Computed values

α-alumina
functional: r²SCAN
net magnetic moment: 0.00 μB per formula unit

tetragonal Co-Zn compound Co$_4$Zn (I4/m, no. 87)
functional: r2SCAN+SOC
magnetic moment per formula unit: 6.88 μB